First-principles data

crystal & symmetry & functional & result \\
\hline
monoclinic Sc$_{2}$BN$_{3}$ & C2/m, monoclinic & PET-OMAD-S (machine-learned potential) & unit cell volume 243.5 Å³; number of formula units Z 4 \\
Cu2MnGaSe4 & I-4 & DFT-r2SCAN & conventional cell volume (16 atoms) 353.0 Å³ \\
monoclinic SnGeTe$_{2}$ & P2$_{1}$/m, monoclinic & rev-vdW-DF2 & unit-cell volume 240.9 Å³; number of formula units Z 2 \\
Li4AgAu3O4 & C2/m & DFT-HSE06 & unit cell volume 306.0 Å³; number of atoms in the cell 24 \\
rhombohedral HgIrRu$_{3}$Sb$_{9}$Te$_{3}$ & R3, rhombohedral & DFT-r2SCAN & unit cell volume (hexagonal axes, 51 atoms) 1233 Å³ \\
ScZnGeP & P4/nmm & DFT-PBEsol & unit cell volume (8 atoms) 128.2 Å³; volume per atom 16.02 Å³ \\
rhombohedral BiInRb$_{2}$Cl$_{6}$ & R3, rhombohedral & DFT-PBEsol & cell volume V (hexagonal axes) 1026 Å³; number of atoms in the cell 30 \\
cubic Zn$_{8}$PdNi$_{3}$ & Pm$\bar{3}$m, cubic & DFT-PBEsol & unit-cell volume (12 atoms) 180.2 Å³ \\